First-principles data

FeSbTe in P21/c
functional: r2SCAN
Fe spin moment magnitude (with SOC): 1.52 μ_B

mawbyite (PbFe2As2O10H2)
functional: r²SCAN+U
Fe spin moment magnitude (with SOC): 3.99 μ_B

Pu3Ce4O12 in P-1
functional: r²SCAN+U
Ce spin moment magnitude (with SOC): 0.75 μ_B
net spin magnetisation including spin-orbit coupling: 15.48 μB per formula unit

La3Mn4CmO12 in Pm
functional: r²SCAN+U
Mn spin moment magnitude (with SOC): 3.42 μ_B
Cm spin moment magnitude (with SOC): 6.23 μ_B
net spin magnetisation including spin-orbit coupling: 9.16 μB per formula unit

NaAmO2 in I41/amd
functional: r2SCAN
Am spin moment magnitude (with SOC): 5.26 μ_B
net spin magnetisation including spin-orbit coupling: 5.84 μB per formula unit

GaCuTlF6 in C2
functional: r2SCAN
Cu spin moment magnitude (with SOC): 0.78 μ_B
net spin magnetisation including spin-orbit coupling: 1.00 μB per formula unit

In4Co2Hf5 in Pbam
functional: r2SCAN
Co spin moment magnitude (with SOC): 1.02 μ_B

Ba2GdUO6 in Fm-3m
functional: r²SCAN+U
Gd spin moment magnitude (with SOC): 6.79 μ_B
U spin moment magnitude (with SOC): 0.83 μ_B
net spin magnetisation including spin-orbit coupling: 7.92 μB per formula unit

FeAlTeO6 in P-31c
functional: r²SCAN+U
Fe spin moment magnitude (with SOC): 4.10 μ_B

NpSrBa2S6 in P21/c
functional: r²SCAN+rVV10
Np spin moment magnitude (with SOC): 1.42 μ_B

PuRa2NaO6 in Fm-3m
functional: r2SCAN
Pu spin moment magnitude (with SOC): 1.07 μ_B

VCrCsI6 in P312
functional: r²SCAN+U+rVV10
Cr spin moment magnitude (with SOC): 3.25 μ_B
V spin moment magnitude (with SOC): 2.65 μ_B
net spin magnetisation including spin-orbit coupling: 6.02 μB per formula unit

GaCoTeO6 in C2/c
functional: r²SCAN+U
Co spin moment magnitude (with SOC): 3.07 μ_B

Au4TaTi in P4/mmm
functional: r2SCAN
Ti spin moment magnitude (with SOC): 0.75 μ_B
net spin magnetisation including spin-orbit coupling: 1.00 μB per formula unit

Li4PtCrO6 in C2
functional: r2SCAN
Cr spin moment magnitude (with SOC): 1.75 μ_B
net spin magnetisation including spin-orbit coupling: 2.01 μB per formula unit

AuPd4V in Pmmm
functional: r2SCAN
V spin moment magnitude (with SOC): 1.53 μ_B

Am2InSbO7 in Imma
functional: r2SCAN
Am spin moment magnitude (with SOC): 5.23 μ_B
net spin magnetisation including spin-orbit coupling: 11.70 μB per formula unit

Hg2SrLiF8 in P-1
functional: r2SCAN
Hg spin moment magnitude (with SOC): 0.16 μ_B
net spin magnetisation including spin-orbit coupling: 0.96 μB per formula unit

USr2RbSe5 in Immm
functional: r²SCAN+rVV10
U spin moment magnitude (with SOC): 1.15 μ_B

AgFeHf2 in P4/mmm
functional: r2SCAN
Hf spin moment magnitude (with SOC): 0.26 μ_B
Fe spin moment magnitude (with SOC): 1.67 μ_B

NbTa2O6 in P42/mnm
functional: r2SCAN
Nb spin moment magnitude (with SOC): 0.31 μ_B

NbCo4Ir in F-43m
functional: r2SCAN
Nb spin moment magnitude (with SOC): 0.35 μ_B
Co spin moment magnitude (with SOC): 1.94 μ_B
Ir spin moment magnitude (with SOC): 0.50 μ_B
net spin magnetisation including spin-orbit coupling: 7.35 μB per formula unit

Pt3Pd12Mn in P4/mmm
functional: r2SCAN
Mn spin moment magnitude (with SOC): 4.19 μ_B
Pt spin moment magnitude (with SOC): 0.19 μ_B
net spin magnetisation including spin-orbit coupling: 7.51 μB per formula unit

BiTi4Hf in C2/m
functional: r2SCAN
Ti spin moment magnitude (with SOC): 0.78 μ_B

TiTl3F6 in Immm
functional: r²SCAN+U
Ti spin moment magnitude (with SOC): 0.72 μ_B
net spin magnetisation including spin-orbit coupling: 1.00 μB per formula unit

NpBa3F10 in Cmcm
functional: r2SCAN
Np spin moment magnitude (with SOC): 2.45 μ_B
net spin magnetisation including spin-orbit coupling: 2.87 μB per formula unit

CmPSe4 in P-1
functional: r²SCAN+rVV10
Cm spin moment magnitude (with SOC): 6.60 μ_B

CrMo4W in P4/mmm
functional: r2SCAN
Cr spin moment magnitude (with SOC): 0.92 μ_B
net spin magnetisation including spin-orbit coupling: 0.39 μB per formula unit

Pt4Ni3Cr2 in C2/m
functional: r2SCAN
Cr spin moment magnitude (with SOC): 2.79 μ_B

TcHg2RbBr8 in P-1
functional: r²SCAN+rVV10
Tc spin moment magnitude (with SOC): 1.54 μ_B

HfCo4Ir in F-43m
functional: r2SCAN
Hf spin moment magnitude (with SOC): 0.26 μ_B
Co spin moment magnitude (with SOC): 1.87 μ_B
Ir spin moment magnitude (with SOC): 0.62 μ_B
net spin magnetisation including spin-orbit coupling: 7.19 μB per formula unit

NpK3S4 in P2/c
functional: r²SCAN+rVV10
Np spin moment magnitude (with SOC): 2.21 μ_B
S spin moment magnitude (with SOC): 0.12 μ_B